Simulation summary

cubic Ir7Zn4As6 [Im-3m, No. 229]; r2SCAN; unit cell volume 523.9 Å³; number of formula units Z 2; volume per atom 15.41 Å³
B3Sb2As [Imm2]; PBEsol; unit cell volume (Z = 2) 197.0 Å³; volume per atom 16.42 Å³
rhombohedral Rb4Ac3PuO8 [R-3m, No. 166]; r2SCAN+U; unit cell volume (hexagonal axes) 993.1 Å³; number of atoms in the cell 48
tetragonal MnZn3Te4 [P-42m, No. 111]; PET-OMat-S+D3(BJ) (machine-learned potential); unit cell volume 229.3 Å³; number of formula units Z 1
cubic RhGe [F-43m, No. 216]; AM05; cell volume V (Z = 4) 160.9 Å³; volume per atom 20.11 Å³
orthorhombic BaPbZr2O6 [Pmm2, No. 25]; AM05; cell volume 146.1 Å³; number of atoms in the cell 10
trigonal Nb2SnSe6 [P-3m1, No. 164]; rev-vdW-DF2; cell volume (Z = 1) 215.0 Å³; volume per atom 23.89 Å³
TiNbH6 [Pm-3]; r2SCAN; unit cell volume 47.84 Å³; number of formula units Z 1
monoclinic NbSTe [Cm, No. 8]; r2SCAN+rVV10; volume of the conventional unit cell (Z = 8) 571.8 Å³; volume per atom 23.83 Å³
monoclinic ordered Sn0.5Ge0.5O [Cm, No. 8]; rev-vdW-DF2; unit cell volume (16 atoms) 265.1 Å³; volume per atom 16.57 Å³
tetragonal ZnGa2GeP4 [I-42m, No. 121]; r2SCAN; cell volume V 321.1 Å³; number of atoms in the cell 16; volume per atom 20.07 Å³
NaGdRhH6 [F-43m]; r2SCAN; unit cell volume (36 atoms) 353.2 Å³
tetragonal Co2NiAl3 [P4/mmm, No. 123]; PBEsol; unit cell volume (Z = 1) 68.50 Å³
trigonal BaCe2Se3 [P-3m1, No. 164]; optB86b-vdW; conventional cell volume (Z = 1) 172.1 Å³; volume per atom 28.69 Å³
rhombohedral IrYF6 [R-3, No. 148]; PBEsol (remark: doubtful); unit cell volume (hexagonal axes, Z = 3) 396.1 Å³
SrGa2 [I41/amd]; SevenNet-0 (machine-learned potential); cell volume V (Z = 4) 314.1 Å³